Calculated properties

| compound | space group | case | method | remark | lowest-energy charge state throughout the bandgap [e] |
|---|---|---|---|---|---|
| 4H-SiC | - | Ge(Si)–As(Si) complex | HSE06 | shallow levels aren't counted | 1 |
| cubic InP | F4̄3m | Cd(In) center | HSE06 | shallow levels aren't counted | -1 |
| indium gallium zinc oxide InGaZnO₄ | P2/m | Al(Zn)–Al(Ga) complex, an ordered alloy | HSE06 | shallow levels aren't counted | 1 |
| diamond cubic Si | Fd3̄m | Crᵢ–Sn(Si) complex | HSE06 | shallow levels aren't counted | 1 |